Calculations on Fe7InCN in F-43m, cubic with LAK (remark: another spin order may be lower) yield a magnetic moment of 19.12 μB per formula unit.
With r2SCAN, we obtain for TiNbMn4 in F-43m, cubic (remark: doubtful; another spin order may be lower) a magnetic moment of 5.43 μB per formula unit.
Calculations on CoPt2Ni8 in C2/m, monoclinic with r2SCAN (remark: another spin order may be lower) yield a magnetic moment of 8.61 μB per formula unit.
With r2SCAN+D4, we obtain for ZrCl4 in C2/m a magnetic moment of 0.00 μB per formula unit.
Calculations on SmAsO4 in I41/a with PBEsol (remark: other calculations of this phase find no net moment) yield a magnetic moment of 5.00 μB per formula unit.
With HSEsol, we obtain for clathrate-I Ge19Sb4I4 a magnetic moment of 0.00 μB per formula unit.
With r2SCAN, we obtain for Hf5OsSb2 in I4/mcm, tetragonal a magnetic moment of 0.00 μB per formula unit.
With r2SCANh, we obtain for MgZnSnO4 in Imma a magnetic moment of 0.00 μB per formula unit.